DFT results

[r²SCAN] L12 LuPt3 (Pm-3m): resistivity at 300 K = 15.3 μΩ cm